Formula & Space group & Theory & Result \\
\hline
BaLaNbVO6 & C2/m & r2SCAN & unit cell volume 522.4 Å³; number of formula units Z 4; volume per atom 13.06 Å³ \\
AcKSeTe & R3m, No. 160 & optB88-vdW & unit cell volume (hexagonal axes, Z = 3) 449.5 Å³ \\
Rb2N3Br & P4/mbm, No. 127 & r2SCAN+rVV10 & unit cell volume (12 atoms) 277.9 Å³; volume per atom 23.16 Å³ \\
layered perovskite RuSr2O4 & I4/mmm, No. 139 & PBE & unit cell volume 195.6 Å³; number of formula units Z 2 \\
BeIrLu & P4/nmm, No. 129 & r2SCAN & unit cell volume 97.44 Å³; number of formula units Z 2; volume per atom 16.24 Å³ \\
Al3Cu3NbTi & P4mm, No. 99 & HSE06 & unit cell volume 117.3 Å³; number of atoms in the cell 8 \\
TiAgCuFr2S4 & C222, No. 21 & r2SCAN+D3(BJ)-ATM & unit cell volume (Z = 2) 484.6 Å³ \\
LuO4I & C2/m, No. 12 & HSE06 & unit cell volume 350.6 Å³; number of atoms in the cell 24 \\